Computed values

DFT-r2SCAN run on monoclinic Cu2Au3Zn4 in #12 finished: unscreened intraband plasma energy = 7.89 eV, lowest of the three principal unscreened plasma energies = 7.57 eV, −ε1/ε2 at 633 nm = 1.1, solar absorptance of an opaque sample = 21 %, T_lum (film thickness 10 nm) = 29 %, hyperbolic window width = 0.00 eV
DFT-r2SCAN run on CoGaSn2Te in P4/mmm finished: N(EF) = 0.12 per eV per atom
r²SCAN with HSE06 band edges run on rhombohedral Sr7Zr(BO3)6 in #148, O interstitial, in the growth regime where the defect forms most readily (remark: further charges may be stable) finished: formation energy (EF = Eg/2) = 1.30 eV
DFT-r2SCAN run on monoclinic Li6B4O9 in #14 finished: hull distance = 8 meV per atom, crystal binding energy relative to isolated atoms = 5.65 eV/atom, density = 2.16 g cm⁻³